V4WMn (F-43m, no. 216)
functional: PBEsol+DMFT
largest lasting moment of a d shell in the paramagnet: 2.445 μB
largest instantaneous moment of a d shell: 3.041 μB

AlCuTi2 (Pmmm, no. 47)
functional: r2SCAN
density of states within about 0.2 eV of the Fermi level: 0.780 states/eV per atom

ordered CaCu2Se0.5S1.5 (Cm, no. 8)
functional: r2SCAN-L
remark: doubtful: it includes the strain energy of another functional's geometry
energy of mixing from CaCu2S2 and CaCu2Se2 in the P-3m1 structure: 4.788 meV/atom

Fm-3m Au(111) on I-42d CuAlS2(110), fit 2
functional: r2SCAN+rVV10
remark: this method failed a lab check: work of separation
work of separation: 0.920 J/m²